Computed values

triclinic C30H28B2N2O4 (space group P-1) | r2SCAN+rVV10 | energy above hull 200 meV/atom | cohesive energy 5.20 eV/atom | density 1.43 g/cm³
CaAu10Ga2 (space group Fmmm) | r2SCAN meta-GGA | nearest neighbours (Au–Ga) 2.68 Å | nearest neighbours (Au–Au) 2.79 Å | nearest neighbours (Ca–Au) 3.04 Å
rhombohedral TlVF2 (space group R-3m) | r2SCAN+U+rVV10 | unscreened plasma energy of free electrons 5.51 eV | lowest plasmon 4.79 eV | width of clear window above plasmon 0.00 eV | plasmonic quality −ε1/ε2 at 633 nm 1.5 | sunlight absorbed by an opaque piece 39 %
orthorhombic Gd2MoO6 (space group P212121) | r2SCAN meta-GGA (remark: the magnetic order is undecided) | net moment 0.00 μB/atom